DFT results

With DFT (r2SCAN), we obtain for a (101)-oriented surface of tetragonal CsAgF$_3$ in I4/mcm, #140 (terminated by a half-occupied layer of F, with a half-occupied layer of Ag, a half-occupied layer of F and CsF beneath) a displacement of surface fluorine atoms away from the middle of the slab of -0.16 Å.
Calculations on orthorhombic La$_3$Ir$_3$Si$_7$ in Amm2, #38 with DFT (r2SCAN) yield a mean atoms-in-molecules (AIM) basin volume for La of 20.6 Å^3, a mean atoms-in-molecules (AIM) basin volume for Ir of 24.5 Å^3 and a mean atoms-in-molecules (AIM) basin volume for Si of 15.8 Å^3.
With hybrid DFT (HSE06), we obtain for Nb3MoAl4 in Amm2 a density of states N(E) averaged over approximately E$_F$ ± 0.4 eV of 0.540 states/eV per atom.
With DFT (r2SCAN), we obtain for tetragonal Ti$_4$CoSi in P4/mcc, #124 an atomisation energy per atom of 5.09 eV/atom and a ρ$_{calc}$ of 5.10 g cm⁻³.